DFT results

SiO2, Cr migration by the interstitial mechanism, α-quartz, charge 0, unpaired electrons: 4 by RPA+ on r2SCAN's orbitals (remark: this method missed its lab check) → [0 0 1] migration barrier 1.02 eV